When Cr5Ir [Cmmm] is calculated with r2SCAN meta-GGA, the magnetization M is 0.5 Bohr magnetons per atom.
We ran vdW-DF2 on KPrS₂ [R3̄m, rhombohedral] and found that its magnetization M is 0.5 Bohr magnetons per atom.
We ran r2SCAN meta-GGA on Zr₄NbTe₄ [I4/m, tetragonal] and found that its magnetization M is 0.0 Bohr magnetons per atom.
We ran r2SCAN+rVV10 on CaInFeF6 [P3m1] and found that its magnetization M is 0.6 Bohr magnetons per atom.
When EuSnF₇ [P2₁, monoclinic] is calculated with PBEsol+SOC, the magnetization M is 0.7 Bohr magnetons per atom.
We ran rev-vdW-DF2 on RuAuF₆ [R3̄m, rhombohedral] and found that its magnetization M is 0.4 Bohr magnetons per atom.
We ran vdW-DF2 on Ru₄IrCo [P3m1, trigonal] (-0.8% [112̄0] uniaxial strain) and found that its magnetization M is 0.2 Bohr magnetons per atom.
When Ba₂Fe₄P₃Sb [Amm2, orthorhombic] is calculated with DFT (PBE), the magnetization M is 0.0 Bohr magnetons per atom.